Calculated properties

Calculations on CrB-type YSi (+1.6% [100] uniaxial strain, lateral dimensions fixed) with GGA-PBEsol (remark: without LO-TO splitting) yield a highest zone-center phonon of 344 cm⁻¹.